Computed values

PbCdS2 (R-3m) / PBEsol / cell volume V (hexagonal axes): 270.9 Å³ / number of atoms in the cell: 12
MgZn3O4 (Cm) / r2SCAN+rVV10 / unit-cell volume: 187.8 Å³ / number of formula units Z: 2 / volume per atom: 11.74 Å³
LaLuV2O8 (I-4m2) / CHGNet 0.3.0 (machine-learned potential) / unit-cell volume: 343.1 Å³ / number of atoms in the cell: 24 / volume per atom: 14.29 Å³
YFe5 (P6/mmm) / PBEsol / unit cell volume (Z = 1): 80.59 Å³
NbC (P-6m2) / HISS / volume of the conventional unit cell (Z = 1): 22.63 Å³
KZn2I5 (C2) / AM05 / volume of the unit cell: 700.5 Å³ / number of atoms in the cell: 16
Al3As2Sb (P3m1) / PBEsol / volume of the conventional unit cell (Z = 1): 149.8 Å³
TiV3C4 (Pmm2) / PET-OMat-S (machine-learned potential) / volume of the conventional unit cell: 95.29 Å³ / number of formula units Z: 1 / volume per atom: 11.91 Å³